formula, symmetry, method, result
RhUC2, P4/nmm, r2SCAN, conventional cell volume (Z = 2) 101.0 Å³; volume per atom 12.62 Å³
PdPaGeH, P3m1, r2SCAN, conventional cell volume 62.44 Å³; number of atoms in the cell 4; volume per atom 15.61 Å³